At the HISS level, ScCsS2 (space group No. 160) shows a unit cell volume (hexagonal axes) of 308.3 Å³, a number of formula units Z of 3 and a volume per atom of 25.69 Å³.